Simulation summary

formula  symmetry  system  functional  remark  result
Mg3 Mo1 N3  Cmcm  T = 600 K  r²SCAN  -  cubic forces at classical thermal displacements percent of harmonic 22; four phonon percent of heat carrying phonons scattering 10; tunnelling percent of conductivity 12
Cu4 Ni1  P42/m  -  LDA (VWN)  -  density of states within about 0.4 eV of the Fermi level 0.509 states/eV per atom
As2 C4 F18 N2 Zn1  P21/c  -  r2SCAN+rVV10  -  layer spacing in the crystal 10.66 Å; shortest contact between layers 2.71 Å
Cd1 Hg1 S1 Te1  P3m1  biaxial ε_∥ = +1%, (11-20) plane  r²SCAN  without LO-TO splitting  highest zone-center phonon frequency 231 cm-1